First-principles data

Task: estimate the r²SCAN result for K3VO4·2H2O (I-42d).
Answer: volume of the conventional unit cell 756.6 Å³, number of atoms in the cell 56 and volume per atom 13.51 Å³

Task: estimate the r²SCAN result for CaNi4B (P6/mmm).
Answer: volume of the conventional unit cell (12 atoms) 146.4 Å³ and volume per atom 12.20 Å³

Q: What does SevenNet-0 (machine-learned potential) give for CdHg3Zn4S8 (P3m1)?
A: The unit-cell volume is 374.0 Å³ and the number of formula units Z is 1.

Q: What does r²SCAN give for K2ZnGe2O6 (C2221)?
A: The unit cell volume (Z = 4) is 676.7 Å³ and the volume per atom is 15.38 Å³.